First-principles data

When Co2AsTe (P-6m2) is calculated with DFT (r2SCAN), the energy above hull is 127 meV/atom, the cohesive energy is 3.69 eV/atom, the states at Fermi level is 0.52 per eV per atom, the unenhanced Sommerfeld coefficient is 4.92 mJ/(mol K²), the density is 8.04 g/cm³ and the formation energy with spin-orbit coupling is -0.036 eV/atom.